Computed values

c-In2O3, magnesium substitutional on indium by the study of a defect in DD-RSH-CAM (with r2SCAN's lattice and size correction) -> donor level below the CBM (DD-RSH-CAM) 1.61 eV, DD-RSH-CAM acceptor transition level of the defect relative to the valence band maximum 2.08 eV, depth of the deepest CTL from the closest band edge (DD-RSH-CAM functional) 1.61 eV
calcite-type AlBO3, fluorine substitutional on oxygen by the study of a defect in DD-RSH-CAM (with r2SCAN's lattice and size correction) -> donor level below the CBM (DD-RSH-CAM) 2.33 eV, DD-RSH-CAM acceptor transition level of the defect relative to the valence band maximum 8.05 eV, depth of the deepest CTL from the closest band edge (DD-RSH-CAM functional) 2.33 eV